Formula, Symmetry, Case, Functional, Remark, Sole stable charge state q [e]
InGaZnO4, P2/m, "Al substituting for Ga next to Al substituting for Zn, atomically ordered alloy", HSE06, shallow levels aren't counted, 1
cubic BAs, F-43m, Si substituting for As next to Si substituting for B, HSE06, shallow levels aren't counted, 0
zinc-blende GaAs, F-43m, Se substituting for As next to Si substituting for As, HSE06, shallow levels aren't counted, 0
romarchite (SnO), -, Na substituting for Sn next to Na substituting for Sn, HSE06, shallow levels aren't counted, -2